Computed values

Crystal & Space group & Case & Functional & Remark & Result \\
\hline
ordered LaIrGe$_{0.5}$Si$_{0.5}$ & P4mm & - & r²SCAN+SOC & - & cell volume per atom 22.2 Å3/atom \\
RbAuF$_{4}$ & I4/mcm & - & r²SCAN + spin-orbit coupling & - & SOC-induced valence-band spin splitting 0.00 meV; k-linear spin-splitting coefficient of the valence band 0.00 eV Å; conduction-band spin splitting Δ$_{c}$ 0.00 meV; spin-splitting parameter α of the conduction band 0.00 eV Å \\
α-Ga4GeO8 & C2/m & Ga on Ge's site & r²SCAN with HSE06 band edges & - & unpaired electron count at charge 0 1; unpaired electron count at charge -1 0.00 \\
Cu$_{2}$CdSiTeSe$_{3}$ & Cm & - & r2SCAN & - & formation energy per atom -0.40 eV per atom \\
Na$_{2}$Mn(SO$_{4}$)$_{2}$ & C2/c & - & r²SCAN+U & - & T$_{N}$ 8.2 K; mean-field transition temperature T$_{MF}$ 12 K; θ$_{CW}$ -13 K; total magnon bandwidth W$_{mag}$ 1.3 meV; maximum magnon velocity v$_{max}$ 0.89 km s⁻¹; spin-wave velocity along the slowest direction 0.40 km s⁻¹ \\
Y6C2N & C2/m & - & r²SCAN+D4 & - & exfoliation energy 115.1 meV/Å^2; non-dispersion part of the exfoliation energy 106.54 meV/Å^2 \\
sodalite-type Ca$_{4}$Al$_{6}$O$_{12}$S & I$\bar{4}$3m & - & r2SCAN & - & bulk modulus divided by modulus of rigidity 3.03; longitudinal elastic wave velocity (v$_{l}$) 7.46 km s⁻¹; shear sound velocity 3.57 km s⁻¹; mean sound velocity v$_{m}$ 4.01 km s⁻¹; Debye temperature θ$_{D}$ 475 K; amorphous limit of the lattice thermal conductivity 1.3 W/(m·K) \\
Ca$_{3}$Ru$_{4}$Sn$_{4}$ & I$\bar{4}$3m & - & r2SCAN & - & intraband plasma frequency 2.21 eV; RMS Fermi velocity 2.51 ×10⁵ m/s; product of resistivity and mean free path 26.8 ×10⁻¹⁶ Ω m² \\
melt-quenched amorphous IZO (In:Zn = 79:21) & - & - & r²SCAN+rVV10 & a learned potential made the glass & ε$_{∞}$ 4.58; total static dielectric constant 15.1 \\
AcAs & Fm$\bar{3}$m & - & LAK & - & mass density 7.25 g cm⁻³ \\
C11H11ClN2O6S & P-1 & - & r²SCAN+rVV10 & - & energy above the ground-state hull 489 meV/atom; cohesive energy 4.60 eV per atom; mass density 1.79 g cm⁻³ \\
YAuZn & P6$_{3}$/mmc & - & r2SCAN & - & real part ε$_{1}$ of the complex permittivity for 633 nm light -7.3; imaginary part of the dielectric function at 633 nm 12 \\